{"compound": "MnP2O7", "space_group": "P2_1/c", "method": "HSE06", "computed band gap Eg [eV]": 3.7}
{"compound": "Pb2Pd", "space_group": "I4/mcm", "method": "r2SCAN", "bulk modulus [GPa]": 74}
{"compound": "Ga3RhCo2Hf3", "space_group": "P-62m", "method": "r2SCAN", "plasma frequency [eV]": 2.82, "root-mean-square Fermi velocity [×10⁵ m/s]": 2.76, "λ × ρ0 [×10⁻¹⁶ Ω m²]": 18.2, "min. plasma freq. [eV]": 2.40, "Drude plasma energy (maximum over directions) [eV]": 3.51, "ρ × λ (best axis) [×10⁻¹⁶ Ω m²]": 12.0}
{"compound": "Cu2BaSe2", "space_group": "P-3m1", "method": "HISS+SOC", "remark": "without LO-TO splitting", "highest optical phonon frequency at Γ [1/cm]": 183}
{"compound": "bodieite (Bi2SO10Te2)", "system": "point defect V_Te", "method": "r²SCAN with HSE06 band edges", "remark": "further charges may be stable", "N_unpaired (q = +2)": 2, "N_unpaired (q = +1)": 1, "N_unpaired (q = 0)": 2, "N_unpaired (q = -4)": 0.00}
{"compound": "HfMnSb2 (10-10) surface", "space_group": "P-3m1", "system": "10.3-Å-thick slab", "method": "PBEsol+DMFT", "maximum PM-phase persistent d-shell moment [μB]": 3.512, "maximum equal-time d-shell moment [μB]": 3.658}
{"compound": "CrCa2N3", "space_group": "P-1", "system": "temperature: 300 K", "method": "r2SCAN", "heat-carrier mean free path (median) [nm]": 24, "median vg of heat-carrying phonons [km s⁻¹]": 3.8, "median phonon lifetime (heat-carrying modes) [ps]": 5.4}
{"compound": "cubic GaSb(110)/cubic SnTe(110) interface", "method": "r²SCAN+rVV10", "interfacial work of separation [J m⁻²]": 0.797, "shortest interfacial contact distance [Å]": 2.73, "interface dipole Δ [eV]": 0.136}